At the DFT-HSE06 level, Ir2BC3 (space group Fmm2) shows a unit-cell volume (48 atoms) of 423.7 Å³.
According to PET-OMat-S (machine-learned potential), Mg2Pd2Ga (space group Immm) has a cell volume of 178.6 Å³ and a number of atoms in the cell of 10.
At the DFT-r2SCAN level, K4Al3Si3O12 (space group P-43n) shows a unit cell volume of 797.3 Å³ and a number of formula units Z of 2.
According to DFT-r2SCAN, Mg3Ag2P2Se (space group P4/mmm) has a conventional cell volume of 148.4 Å³ and a number of atoms in the cell of 8.
At the DFT-HSE06 level, GeSiC (space group P3m1) shows a unit cell volume (Z = 2) of 84.23 Å³.
According to PET-OMat-S (machine-learned potential), Fe2CoNi4 (space group R3m) has a unit cell volume (hexagonal axes, 21 atoms) of 231.6 Å³.
According to rev-vdW-DF2, HfVSn2S8 (space group P3m1) has a unit-cell volume of 256.4 Å³ and a number of formula units Z of 1.
According to DFT-r2SCAN, Nb5B3 (space group P63/mmc) has a unit-cell volume of 228.5 Å³ and a number of atoms in the cell of 16.
According to MACE-MPA-0 (machine-learned potential), Sr3NP (space group Pm-3m) has a unit cell volume of 131.0 Å³ and a number of atoms in the cell of 5.
At the DFT-HSE06 level, Li2ZnCdAs2 (space group P-4m2) shows a cell volume V (6 atoms) of 114.0 Å³.
According to DFT-r2SCAN, Cs3Eu4CdMo8O32 (space group P1) has a cell volume of 781.9 Å³ and a number of atoms in the cell of 48.
At the PET-OMat-S (machine-learned potential) level, BaMgTa2N4 (space group I-4m2) shows a volume of the conventional unit cell (Z = 2) of 219.2 Å³.